DFT results

* silver palladium sulfide (AgPd2S3) (P-3m1, #164): r²SCAN unit cell volume 221.0 Å³, number of atoms in the cell 12
* GePdO2 (Imma, #74): r²SCAN unit cell volume 212.3 Å³, number of atoms in the cell 16
* NiZnTe (P4/nmm): r²SCAN unit cell volume (Z = 2) 104.2 Å³, volume per atom 17.37 Å³
* dolomite-type BaSn(BO3)2: r2SCANh unit cell volume (hexagonal axes, Z = 3) 384.6 Å³, volume per atom 12.82 Å³
* Zr3CTe (Cmcm, #63): r²SCAN unit cell volume 377.2 Å³, number of formula units Z 4
* Sc4Ru3Pd (P4/mmm): GAM unit cell volume 138.0 Å³, number of formula units Z 1
* lutetium gallium oxide (Lu3GaO6) (R3, #146): HSE unit cell volume (hexagonal axes) 376.8 Å³, number of atoms in the cell 30, volume per atom 12.56 Å³
* SiH4 (I-42m, #121): r2SCAN+D4 unit cell volume (10 atoms) 129.2 Å³
* intermetallic Au4Ag2Li3 (C2/m, #12): HSE unit cell volume 296.8 Å³, number of formula units Z 2, volume per atom 16.49 Å³
* intermetallic SrMgPt (Pnma, #62): r²SCAN unit cell volume (Z = 4) 287.5 Å³
* SnGeO4 (Cmmm, #65): rigid-ion Morse (force field) unit cell volume 127.6 Å³, number of formula units Z 2
* intermetallic Pd3Au2Zn2 (R-3m, #166): r²SCAN unit cell volume (hexagonal axes, 21 atoms) 338.9 Å³
* In2Al2N3As (Pm, #6): r2SCAN+SOC unit cell volume 122.5 Å³, number of formula units Z 1
* intermetallic KMgBi (P4/nmm, #129): HSE unit cell volume (Z = 2) 202.3 Å³
* strontium hafnium tin oxide (Sr2HfSnO6) (P4/mbm, #127): r²SCAN unit cell volume (Z = 2) 269.0 Å³
* francium zinc bromide (Fr3ZnBr5) (I4/mcm, #140): r2SCAN+rVV10 unit cell volume 1421 Å³, number of atoms in the cell 36
* titanium niobium oxide (TiNb3O6) (R-3, #148): r2SCAN+U unit cell volume (hexagonal axes, 60 atoms) 786.0 Å³, volume per atom 13.10 Å³
* intermetallic YScMg6 (Fm-3m, #225): r²SCAN unit cell volume 772.8 Å³, number of formula units Z 4
* BaCuN (C2/c): r²SCAN unit cell volume (36 atoms) 743.4 Å³
* Sc3InS3Se3 (R3m): PBE+D3(BJ) unit cell volume (hexagonal axes, 30 atoms) 675.4 Å³
* scandium sulfide (Sc3S4) (I4/mmm, #139): r²SCAN unit cell volume (Z = 2) 275.5 Å³
* copper antimonide (CuSb4) (Ccce, #68): GGA-PBEsol unit cell volume 484.9 Å³, number of atoms in the cell 20, volume per atom 24.25 Å³
* Li2InBS4 (I-4, #82): HSE unit cell volume (Z = 2) 298.6 Å³
* indium fluoride (InF3) (Pm-3m, #221): BLYP unit cell volume 75.31 Å³, number of formula units Z 1, volume per atom 18.83 Å³
* CdMgSSe (Pmm2): r²SCAN unit cell volume 102.8 Å³, number of atoms in the cell 4, volume per atom 25.69 Å³
* SiO2 (C2/m, #12): r²SCAN unit cell volume 786.1 Å³, number of atoms in the cell 66, volume per atom 11.91 Å³
* intermetallic LaYAuZn (P4mm, #99): PET-MAD-S 1.6 (machine-learned potential) unit cell volume (Z = 1) 98.25 Å³
* CdHg2Se3 (F222): GGA-PBEsol unit cell volume 543.5 Å³, number of formula units Z 4
* Ni3CuAl6 (P3m1): r²SCAN unit cell volume (10 atoms) 137.1 Å³
* calcium gallium titanium nitride (CaGaTiN3) (Cc, #9): HSE unit cell volume (Z = 4) 322.6 Å³
* Lu (P63/mmc): PBE0 unit cell volume (2 atoms) 60.90 Å³
* ordered Si0.375Ge0.625 (Cm, #8): GGA-PBEsol unit cell volume (16 atoms) 363.2 Å³